formula & symmetry & theory & result \\
\hline
rhombohedral Mo₂Si₃C₅ & R3m, No. 160 & OFR2 & unit cell volume (hexagonal axes) 339.3 Å³; number of formula units Z 3 \\
NaCr2O4 & C2/m & DFT (r2SCAN) & conventional cell volume (28 atoms) 286.2 Å³ \\